First-principles data

Calculations on CFeMgMn2 (P4/mmm, #123) with r2SCAN meta-GGA yield a density of 5.30 g/cm³. Calculations on NdAuPb (P63/mmc) with r2SCAN meta-GGA yield a density of 11.5 g/cm³. Calculations on Mn2Nb2Si (C2/m, #12) with r2SCAN meta-GGA yield a density of 7.47 g/cm³, an energy above competing phases of 44 meV/atom, a cohesive energy of 5.15 eV/atom and a states at Fermi level of 0.64 per eV per atom. Calculations on amorphous (Ta2O5)0.504(HfO2)0.496 with r2SCAN+rVV10 (remark: a learned potential made the glass) yield a density of 7.99 g/cm³. Calculations on amorphous Co62B14P24 with r2SCAN meta-GGA (remark: a learned potential made the glass) yield a density of 7.371 g/cm³, a mean coordination of 10.69, a mean bond length of 2.371 Å and a formation energy of -0.175 eV/atom. Calculations on Au5BeSb3V (Pmm2, #25) with r2SCAN+rVV10 yield a density of 12.02 g/cm³, an energy above competing phases of 67 meV/atom, a cohesive energy of 3.68 eV/atom and a states at Fermi level of 0.36 per eV per atom. Calculations on amorphous (SiO2)0.582(MgO)0.265(Ta2O5)0.058(TiO2)0.095 with a learned potential yield a density of 3.162 g/cm³, a number density of 71.524 atoms/nm³ and a mean coordination of the cations of 4.428. With r2SCAN meta-GGA, we obtain for B3V2 (Cmcm, #63) a density of 5.42 g/cm³, an energy above competing phases of 2 meV/atom, a cohesive energy of 6.43 eV/atom and a states at Fermi level of 0.39 per eV per atom. With r2SCAN meta-GGA, we obtain for AgCa6Cu3Mg2 (I4mm, #107) a density of 3.174 g/cm³, a mean distance to the nearest neighbour of 3.152 Å, a lattice constant a of 5.043 Å, a lattice constant c of 24.17 Å, a mean distance from Ag to its 8 nearest neighbours of 3.119 Å and a mean distance from Cu to its 8 nearest neighbours of 3.088 Å. Calculations on CN2Nb2W2 (Imm2, #44) with r2SCAN meta-GGA yield a density of 12.16 g/cm³, a mean distance to the nearest neighbour of 2.149 Å, a lattice constant a of 4.305 Å, a lattice constant b of 4.345 Å, a lattice constant c of 8.668 Å and a mean distance from the W site to its first shell of neighbours of 2.184 Å. Calculations on SSb2Se3Sn (Pnma, #62) with r2SCAN+rVV10 yield a density of 5.48 g/cm³, an energy above competing phases of 26 meV/atom and a cohesive energy of 3.22 eV/atom. With r2SCAN meta-GGA, we obtain for CoCrFeSn (F-43m, #216) (remark: doubtful: the cells may be in different spin or electronic states, so their differences needn't come from the stated change) a density of 8.410 g/cm³, a mean distance to the nearest neighbour of 2.636 Å, a lattice constant a of 6.086 Å and a mean distance from the Sn site to its 8 nearest neighbours of 2.636 Å.